{"compound": "Ag₃S₈Ti₃", "space_group": "R3̄m", "method": "r²SCAN", "unscreened intraband plasma energy [eV]": 1.75, "smallest eigenvalue of the unscreened plasma frequency tensor [eV]": 1.48, "lowest bulk plasmon energy [eV]": 19.09, "opaque-surface solar absorptance α_sol [%]": 63, "luminous transmittance of a 10 nm thick film [%]": 41, "spectral extent of optical hyperbolicity [eV]": 0.00}
{"compound": "CuSnY", "space_group": "Pnma", "method": "r²SCAN", "unscreened intraband plasma energy [eV]": 2.34, "smallest eigenvalue of the unscreened plasma frequency tensor [eV]": 1.77, "lowest bulk plasmon energy [eV]": 13.88, "opaque-surface solar absorptance α_sol [%]": 50, "luminous transmittance of a 10 nm thick film [%]": 29, "spectral extent of optical hyperbolicity [eV]": 0.00}